Simulation summary

We ran r2SCAN + SOC on orthorhombic YCoB2 (Pnma) and found that its local orbital moment on Co for spin quantisation along the a axis is 0.028 μ_B.
When monoclinic CrIrI6 (C2) is calculated with r2SCAN + SOC, the orbital magnetic moment of chromium with spins along the b axis is 0.051 μ_B.
We ran r2SCAN + SOC on hexagonal MnNiSi (P-62m) and found that its orbital contribution to the Ni magnetic moment with spins oriented along the c axis is 0.008 μ_B and its local orbital moment on Ni for spin quantisation along the a axis is 0.008 μ_B.
When FeAuI4 (I-4) is calculated with r2SCAN + SOC, the orbital contribution to the Fe magnetic moment with spins oriented along the c axis is 0.119 μ_B and the local orbital moment on Fe for spin quantisation along the a axis is 0.122 μ_B.
When orthorhombic Zr3Co2Rh (Cmmm) is calculated with r2SCAN + SOC, the orbital contribution to the Co magnetic moment with spins oriented along the c axis is 0.053 μ_B and the orbital magnetic moment of cobalt with spins along the b axis is 0.052 μ_B.
When cubic Co25Al4 (I-43m) is calculated with r2SCAN + SOC, the local orbital moment on Al for spin quantisation along the a axis is -0.003 μ_B.
When tetragonal MnNi4 (I4/m) is calculated with r2SCAN + SOC, the orbital contribution to the Ni magnetic moment with spins oriented along the c axis is 0.042 μ_B and the local orbital moment on Ni for spin quantisation along the a axis is 0.046 μ_B.
When tetragonal CuO (P4_2/mmc) is calculated with r2SCAN + SOC, the orbital contribution to the Cu magnetic moment with spins oriented along the c axis is 0.019 μ_B and the Cu orbital moment for magnetization along [110] is 0.042 μ_B.
We ran r2SCAN + SOC on tetragonal CoNi4Cu (P4/mmm) and found that its orbital contribution to the Co magnetic moment with spins oriented along the c axis is 0.085 μ_B and its local orbital moment on Co for spin quantisation along the a axis is 0.071 μ_B.
When tetragonal Cs2RuBr5Cl (I4mm) is calculated with r2SCAN + SOC, the orbital contribution to the Ru magnetic moment with spins oriented along the c axis is 0.016 μ_B, the orbital contribution to the Cl magnetic moment with spins oriented along the c axis is 0.000 μ_B, the local orbital moment on Ru for spin quantisation along the a axis is 0.179 μ_B and the local orbital moment on Cl for spin quantisation along the a axis is 0.002 μ_B.
When monoclinic Zr2Fe (C2/m) is calculated with r2SCAN + SOC, the orbital magnetic moment of iron with spins along the b axis is 0.031 μ_B.
When tetragonal MnRh4AuGa2 (P4/mmm) is calculated with r2SCAN + SOC, the orbital contribution to the Au magnetic moment with spins oriented along the c axis is 0.055 μ_B and the local orbital moment on Au for spin quantisation along the a axis is 0.026 μ_B.
We ran r2SCAN + SOC on tetragonal Ti3Co2Al (P4/mmm) and found that its orbital contribution to the Co magnetic moment with spins oriented along the c axis is 0.041 μ_B and its local orbital moment on Co for spin quantisation along the a axis is 0.042 μ_B.
We ran r2SCAN + SOC on MnRhSi (Pnma) and found that its local orbital moment on Rh for spin quantisation along the a axis is 0.010 μ_B.
We ran r2SCAN + SOC on rhombohedral CoRh2Pd (R3m) and found that its orbital contribution to the Co magnetic moment with spins oriented along the c axis is 0.093 μ_B.
We ran r2SCAN + SOC on ScZrMnCo3 (R3m) and found that its orbital contribution to the Co magnetic moment with spins oriented along the c axis is 0.077 μ_B.
When rhombohedral Ca3VBr8 (R-3m) is calculated with r2SCAN + SOC, the orbital magnetic moment of vanadium with spins along [−0.10 −0.20 1] is -0.008 μ_B and the local orbital moment on V for spin quantisation along the a axis is -0.008 μ_B.
We ran r2SCAN + SOC on cubic Ca3Fe2Ge3O12 (Ia-3d) and found that its local orbital moment on Fe for spin quantisation along the a axis is 0.011 μ_B.
When orthorhombic TiAu4In (Pmmm) is calculated with r2SCAN + SOC, the local orbital moment on Ti for spin quantisation along the a axis is 0.004 μ_B.
When hexagonal Nb6FeGa2 (P-62m) is calculated with r2SCAN + SOC, the local orbital moment on Fe for spin quantisation along the a axis is 0.022 μ_B.
We ran r2SCAN + SOC on tetragonal YFePd6 (P4/mmm) and found that its local orbital moment on Fe for spin quantisation along the a axis is 0.050 μ_B.
We ran r2SCAN + SOC on cubic NbCoRhZn (F-43m) and found that its orbital contribution to the Co magnetic moment with spins oriented along the c axis is 0.050 μ_B and its local orbital moment on Co for spin quantisation along the a axis is 0.047 μ_B.
We ran r2SCAN + SOC on Mn3Co (Cmcm) and found that its orbital magnetic moment of cobalt with spins along the b axis is 0.047 μ_B and its orbital contribution to the Co magnetic moment with spins oriented along the c axis is 0.046 μ_B.
When rhombohedral VZn3 (R-3m) is calculated with r2SCAN + SOC, the V orbital moment for magnetization along [110] is -0.020 μ_B.
We ran r2SCAN + SOC on cubic Fe2GaSi (Pm-3m) and found that its local orbital moment on Fe for spin quantisation along the a axis is 0.009 μ_B.
When orthorhombic Hf4Mn3Cu (Pmmm) is calculated with r2SCAN + SOC, the local orbital moment on Cu for spin quantisation along the a axis is 0.011 μ_B and the orbital magnetic moment of copper with spins along the b axis is 0.009 μ_B.
We ran r2SCAN + SOC on Sr2CuZnO2Se2 (P3m1) and found that its orbital contribution to the Cu magnetic moment with spins oriented along the c axis is 0.016 μ_B and its local orbital moment on Cu for spin quantisation along the a axis is 0.042 μ_B.
When triclinic C22H18CuLu2N2O18 (P-1) is calculated with r2SCAN + SOC, the orbital magnetic moment of copper with spins along [1 0.71 0.28] is 0.022 μ_B and the orbital magnetic moment of copper with spins along [−0.70 1 −0.13] is 0.023 μ_B.
When LaCoNi (P-6m2) is calculated with r2SCAN + SOC, the Co orbital moment for magnetization along [120] is 0.080 μ_B, the Ni orbital moment for magnetization along [120] is 0.014 μ_B, the local orbital moment on Co for spin quantisation along the a axis is 0.071 μ_B and the local orbital moment on Ni for spin quantisation along the a axis is 0.013 μ_B.
We ran r2SCAN + SOC on orthorhombic Ba2CrF6 (Cmce) and found that its orbital contribution to the Cr magnetic moment with spins oriented along the c axis is -0.028 μ_B.
We ran r2SCAN + SOC on tetragonal CrNi2Pt9 (P4/mmm) and found that its orbital contribution to the Cr magnetic moment with spins oriented along the c axis is 0.094 μ_B and its local orbital moment on Cr for spin quantisation along the a axis is 0.101 μ_B.
We ran r2SCAN + SOC on LaMn3Cr4O12 (Im-3) and found that its local orbital moment on Mn for spin quantisation along the a axis is -0.008 μ_B and its local orbital moment on Cr for spin quantisation along the a axis is -0.024 μ_B.